Simulation summary

When a neutral In-on-Pt antisite defect in SrMg2PtIn intermetallic [#107] (25-atom cell) is calculated with vdW-DF2, the density of electronic states g(E) within roughly 0.4 eV on either side of the Fermi level is 0.537 states/eV per atom. When O vacancy in Al2Si2O7 [C2/c] (site 8f at 0.21 0.42 0.11, in the growth that favours it most) is calculated with r²SCAN with HSE06 band edges (remark: further charges may be stable), the formation energy at the VBM for charge state +2 is -5.40 eV, the formation energy at the VBM for charge state +1 is -1.17 eV and the formation energy at the VBM for charge state 0 is 1.57 eV.